Task: estimate the r2SCAN with HSE06 band edges result for the Ho vacancy in HoCuS$_2$ (Pnma) (optimal growth conditions for forming the defect).
Answer: formation energy with Fermi level at valence band top (charge -3) 4.92 eV

Q: What does r2SCAN with HSE06 band edges give for antisite S on the Zn sublattice in 6H-zinc sulfide (P6$_3$mc) (2a position (0, 0, 0), optimal growth conditions for forming this defect)?
A: The formation energy with Fermi level at valence band top (charge +2) is 1.42 eV, the formation energy with Fermi level at valence band top (charge +1) is 1.67 eV, the formation energy with Fermi level at valence band top (charge 0) is 2.35 eV, the formation energy with Fermi level at valence band top (charge -1) is 4.31 eV and the formation energy with Fermi level at valence band top (charge -2) is 6.47 eV.